Simulation summary

orthorhombic Ag1 Au1 N1 Sr4 (No. 63); r²SCAN; L* value: 65; redness (a*): -1; colour coordinate b*: 5; CIE 1976 a,b chroma: 5
rhombohedral Al1 Cu2 Ga1 Sc4 (No. 166); r²SCAN; L* value: 75; redness (a*): -2; colour coordinate b*: 6; CIE 1976 a,b chroma: 6
Pd8Zn2Bi (C2/m); r²SCAN; L* value: 82; redness (a*): 1; colour coordinate b*: 4; CIE 1976 a,b chroma: 4
orthorhombic Hf1 Ti2 (No. 63); r²SCAN; L* value: 81; redness (a*): 2; colour coordinate b*: 1; CIE 1976 a,b chroma: 2